formula  space group  system  measured  functional  result
SbAlO3  P4mm  -  -  DFT-LDA  me* 0.32 m_0
CrMo₃N₄  P3̄m1  -1.6% uniaxial strain along [1-100]  -  MACE-MPA-0 (machine-learned potential)  energy relative to the unstrained structure 3.887 meV/atom; uniaxial stress (tension positive) -8.151 GPa
CaCrO₄Si  F222  -  -  r2SCAN+rVV10  highest magnetic moment on any atom 3.02 Bohr magnetons; Js 0.00 T; FM stabilisation energy against the most favourable competing order -169 meV per magnetic atom
LuMgPd₂  P4/mmm  -  -  r2SCAN meta-GGA  calculated density 9.53 g cm⁻³; formation energy ΔEcp relative to the most competing phases 4 meV/atom; cohesive energy of the solid 4.39 eV atom⁻¹; DOS at EF 0.35 per eV per atom
Fe7Co4Si5  I-42m  -  -  r2SCAN meta-GGA  formation energy from the elements -0.3 eV atom⁻¹
I₇SeTa₃  P3m1  -  -  r2SCAN+D3  calculated density 7.35 g cm⁻³; formation energy ΔEcp relative to the most competing phases -17 meV/atom
Pr2ONI  I-4m2  -  -  r2SCAN meta-GGA  calculated density 5.97 g cm⁻³; formation energy ΔEcp relative to the most competing phases 54 meV/atom
alpha-CoV2O6  C2/m  -  -  r2SCAN+U  lower of the donor d fraction at the top of the valence band and the acceptor d fraction at the bottom of the conduction band 51 %
CMoSiW  P3m1  -  -  DFT (PBEsol)  bulk modulus B0 287 GPa
periclase (MgO)  -  -  shear modulus 130.8 GPa, Young's modulus 300 GPa (cubic, polycrystal, 293 K), C11 286 GPa (single crystal, 293 K, ultrasonic), C12 95.6 GPa (periclase), C44 155 GPa (cubic, single crystal, 298 K)  DFT (PBEsol)  polycrystalline shear modulus in the Voigt-Reuss-Hill approximation 126.3 GPa; Young's modulus (Voigt–Reuss–Hill average) 299.4 GPa; elastic modulus C11 295.4 GPa; elastic modulus C12 89.96 GPa; elastic modulus C44 145.0 GPa
AsB₂N  P4̄m2  at 6 GPa  -  rev-vdW-DF2  volume 9 Å³ per atom
BrIZr  P6̄m2  -  -  r2SCAN+rVV10  calculated density 5.92 g cm⁻³; formation energy ΔEcp relative to the most competing phases 39 meV/atom; cohesive energy of the solid 4.21 eV atom⁻¹